DFT results

PBEsol run on cubic potassium metatantalate (KTaO3) [Pm-3m, cubic] finished: volume of the conventional unit cell (Z = 1) = 63.53 Å³